First-principles data

When orthorhombic Sc5Ga2As2 (Cmce, No. 64) is calculated with r2SCAN, the field gradient Vzz (Ga) is 4.87 ×10²¹ V/m², the field gradient's asymmetry (Ga) is 0.11, the quadrupole coupling size (Ga) is 20.1 MHz, the highest NQR line (Ga) is 10.1 MHz, the field gradient Vzz (As) is 1.34 ×10²¹ V/m² and the field gradient's asymmetry (As) is 0.42.
We ran r2SCAN on K2Zn5P4 (Cmcm) and found that its hole mass (along a) is 0.27 m_e, its hole mass (along b) is 1.0 m_e and its hole mass (along c) is 1.2 m_e.
When tetragonal CaBi2O6 (P42/mnm, No. 136) (temperature: 300, grain: 50) is calculated with Boltzmann equation in r²SCAN, the mean width of the phonons, as a share of their frequency, at 300 K by the Boltzmann equation in r2SCAN is 1.92 % and the share of the lattice thermal conductivity that is tunnelling between modes at 300 K by the Boltzmann equation in r2SCAN is 3.48 %.
We ran r2SCAN on tetragonal VZnGa (P4/nmm, No. 129) and found that its mean interband ε2 from 800 to 2500 nm is 27.
We ran r²SCAN+rVV10 on monoclinic TlNb12Te16 (Cm, No. 8) and found that its bulk modulus is 69 GPa.
We ran r²SCAN with spin–orbit coupling on n-type carriers in monoclinic BaB2S4 (Cc, No. 9) and found that its Seebeck coefficient at 900 K (doping 1e+18 per cm³) is -688 μV/K, its Seebeck coefficient at 900 K (doping 1e+19 per cm³) is -490 μV/K, its Seebeck coefficient at 900 K (doping 1e+20 per cm³) is -292 μV/K and its Seebeck coefficient at 900 K (doping 1e+21 per cm³) is -102 μV/K.
We ran HSE06 on Ce2PrPm3N6 (C2/m) (remark: 4f levels left out) and found that its calculated band gap is 0.00 eV.
We ran r2SCAN on monoclinic CaSbF5 (Cc, No. 9) and found that its electron mass (along b) is 0.84 m_e, its electron mass (at 7° from c) is 1.1 m_e and its electron mass (at 7° from the normal to the bc plane) is 1.6 m_e.
When tetragonal MgNi2Ga (P4/mmm, No. 123) is calculated with r2SCAN, the mean Bader charge (Mg) is 1.57 e, the mean Bader charge (Ni) is -0.90 e and the mean Bader charge (Ga) is 0.24 e.
We ran BEEF-vdW on a neutral vacancy on the nickel sublattice (V_Ni) (next to 4 Fe, 4 Ni and 4 Pt) in orthorhombic Fe3Pt2Ni3 (Pmmm, No. 47) (cell size N_atoms = 32) (remark: doubtful) and found that its net spin moment of the cell is 44.66 μB.
When a native yttrium interstitial (Y_i) in triclinic Y3BiO7 (P-1, No. 2) (chemical potential limit: equilibrium with host decomposition phases) is calculated with r²SCAN with HSE06 band edges (remark: further charges may be stable), the formation energy with Fermi level in mid gap is 4.52 eV.
When hexagonal Mg2CoGe (P63/mmc, No. 194) is calculated with r2SCAN, the nearest neighbours (Co–Ge) is 2.37 Å and the nearest neighbours (Mg–Ge) is 2.78 Å.
When the (100) surface of Pb3SnSe4 (I4/mmm) (12.1 Å film) is calculated with LDA, the surface ionization energy is 4.51 eV.
We ran PBEsol on monoclinic AgCu3 (C2/m, No. 12) (under biaxial strain of +2.4% in the (001) plane) and found that its density of states within about 0.2 eV of the Fermi level is 0.311 states/eV per atom, its mean Fermi velocity is 9.819 10⁵ m/s, its energy relative to the unstrained cell is 4.806 meV/atom and its mean in-plane stress, positive in tension is 2.246 GPa.
We ran HSE06 on L12 Mn3Ge (Pm-3m) (-1.2% uniaxial strain along [001]) (remark: doubtful) and found that its lowest optical phonon at the zone centre (negative if imaginary) is 151.0 cm⁻¹.
When tetragonal SrRh2Sn2 (I4/mmm, No. 139) is calculated with r2SCAN, the states at Fermi level with spin-orbit coupling is 0.33 per eV per atom.
We ran PBEsol on Mn2CrSn (F-43m) (remark: doubtful) and found that its net magnetic moment is 0.01 μB/atom.
When orthorhombic SrNiSnAs (Cmcm, No. 63) is calculated with r2SCAN, the states at the Fermi level per eV per atom of its element (Sr 4d) is 0.27, the states at the Fermi level per eV per atom of its element (Ni 3d) is 0.63, the states at the Fermi level per eV per atom of its element (Sn 5s) is 0.092, the states at the Fermi level per eV per atom of its element (Sn 5p) is 0.35, the states at the Fermi level per eV per atom of its element (As 4s) is 0.035 and the states at the Fermi level per eV per atom of its element (As 4p) is 0.49.
When trigonal Ba3MnTi2O9 (P-3m1, No. 164) is calculated with r²SCAN+U, the formation energy is -3.08 eV/atom.
When a free-standing 2D crystal of HfZrTi2Se8 is calculated with GAM, the ionization energy is 5.21 eV.
We ran r2SCAN on monoclinic RhPt6Cu (C2/m, No. 12) and found that its electrons per atom (filled shells, Rh 4d) is 8.2, its band centre from the Fermi level (filled shells, Rh 4d) is -2.72 eV, its electrons per atom (filled shells, Pt 5d) is 8.9, its band centre from the Fermi level (filled shells, Pt 5d) is -3.50 eV, its electrons per atom (filled shells, Cu 3d) is 9.7 and its band centre from the Fermi level (filled shells, Cu 3d) is -2.36 eV.
We ran r2SCAN on a neutral vacancy on the calcium sublattice (V_Ca) in monoclinic Ca2P2O7 (P21/c, No. 14) (4e site (0.35, 0.11, 0.59), under Ca-rich conditions) and found that its unrelaxed formation energy is 11.97 eV and its change of net moment is 2 μB.
When triclinic MgHgSn2As3P (P1, No. 1) is calculated with PBEsol, the transverse speed of sound in a polycrystal is 2.052 km/s and the elastic Debye temperature is 227.8 K.
We ran r2SCAN on monoclinic AgPd2F5 (C2/m, No. 12) and found that its largest atomic moment is 1.36 μB and its magnetisation is 0.00 T.